Calculated properties

We ran DFT-r2SCAN on Cs2AgAlC6 (space group Amm2) and found that its volume of the conventional unit cell (Z = 2) is 549.8 Å³.

When Co4NiAl3 (space group P4mm) is calculated with DFT-r2SCAN, the volume of the unit cell (8 atoms) is 94.70 Å³.

We ran DFT-r2SCAN on CsGaO2 (space group Cmmm) and found that its volume of the unit cell is 1716 Å³, its number of formula units Z is 20 and its volume per atom is 21.45 Å³.

When ordered Cd0.4Mg0.6Te (space group I-4m2) is calculated with DFT-PBEsol, the unit cell volume is 674.3 Å³ and the number of atoms in the cell is 20.